| Compound | Space group | Theory | Result |
|---|---|---|---|
| cubic Li6NBr3 | Fm-3m, No. 225 | r2SCAN | mean net atomic charge of Li from Bader analysis 0.89 e; mean net atomic charge of N from Bader analysis -2.49 e; mean net atomic charge of Br from Bader analysis -0.95 e |
| YMgFe2O6 | P1 | r2SCAN+U | mean net atomic charge of Y from Bader analysis 2.24 e; mean net atomic charge of Mg from Bader analysis 1.77 e; mean net atomic charge of Fe from Bader analysis 1.91 e; mean net atomic charge of O from Bader analysis -1.31 e |
| orthorhombic YbAu3 intermetallic | Pmmn, No. 59 | r2SCAN | mean net atomic charge of Yb from Bader analysis 1.57 e; mean net atomic charge of Au from Bader analysis -0.52 e |
| tetragonal neodymium osmium boride NdOs4B4 | P4_2/n, No. 86 | r2SCAN | mean net atomic charge of Nd from Bader analysis 1.71 e; mean net atomic charge of Os from Bader analysis -0.25 e; mean net atomic charge of B from Bader analysis -0.17 e |
| trigonal rubidium hafnium fluoride Rb2HfF6 | P-3m1, No. 164 | r2SCAN | mean net atomic charge of Rb from Bader analysis 0.92 e; mean net atomic charge of Hf from Bader analysis 2.88 e; mean net atomic charge of F from Bader analysis -0.79 e |
| orthorhombic tantalum nickel arsenide Ta2NiAs | Amm2, No. 38 | r2SCAN | mean net atomic charge of Ta from Bader analysis 1.04 e; mean net atomic charge of Ni from Bader analysis -0.84 e; mean net atomic charge of As from Bader analysis -1.23 e |
| orthorhombic Mg14HfAl intermetallic | Amm2, No. 38 | r2SCAN | mean net atomic charge of Mg from Bader analysis 0.55 e; mean net atomic charge of Hf from Bader analysis -4.28 e; mean net atomic charge of Al from Bader analysis -2.54 e |
| orthorhombic BaSr2Mg2 intermetallic | Cmcm, No. 63 | r2SCAN | mean net atomic charge of Ba from Bader analysis 0.85 e; mean net atomic charge of Sr from Bader analysis 0.76 e; mean net atomic charge of Mg from Bader analysis -1.18 e |
| tetragonal HfPd12In3 intermetallic | P4/mmm, No. 123 | r2SCAN | mean net atomic charge of Hf from Bader analysis 1.87 e; mean net atomic charge of Pd from Bader analysis -0.36 e; mean net atomic charge of In from Bader analysis 0.84 e |
| monoclinic tungsten aluminum silicide W3Al2Si4 | C2, No. 5 | r2SCAN | mean net atomic charge of W from Bader analysis -0.62 e; mean net atomic charge of Al from Bader analysis 1.94 e; mean net atomic charge of Si from Bader analysis -0.50 e |
| orthorhombic cesium silver tin bromide Cs2AgSnBr5 | Cmc2_1, No. 36 | r2SCAN+rVV10 | mean net atomic charge of Cs from Bader analysis 0.84 e; mean net atomic charge of Ag from Bader analysis 0.46 e; mean net atomic charge of Sn from Bader analysis 1.19 e; mean net atomic charge of Br from Bader analysis -0.66 e |
| rock-salt PaAs | - | r2SCAN | mean net atomic charge of Pa from Bader analysis 1.70 e; mean net atomic charge of As from Bader analysis -1.70 e |
| monoclinic mercury tin chloride Hg2SnCl6 | C2/c, No. 15 | r2SCAN+rVV10 | mean net atomic charge of Hg from Bader analysis 0.87 e; mean net atomic charge of Sn from Bader analysis 1.33 e; mean net atomic charge of Cl from Bader analysis -0.51 e |
| Y3ZrAl8 | P3m1 | r2SCAN | mean net atomic charge of Y from Bader analysis 1.38 e; mean net atomic charge of Zr from Bader analysis 0.98 e; mean net atomic charge of Al from Bader analysis -0.64 e |
| orthorhombic La4O4S3 | Amm2, No. 38 | r2SCAN | mean net atomic charge of La from Bader analysis 2.07 e; mean net atomic charge of O from Bader analysis -1.35 e; mean net atomic charge of S from Bader analysis -0.95 e |
| rhombohedral sodium holmium hafnium sulfide Na3Ho3HfS8 | R-3m, No. 166 | r2SCAN | mean net atomic charge of Na from Bader analysis 0.87 e; mean net atomic charge of Ho from Bader analysis 1.97 e; mean net atomic charge of Hf from Bader analysis 2.29 e; mean net atomic charge of S from Bader analysis -1.35 e |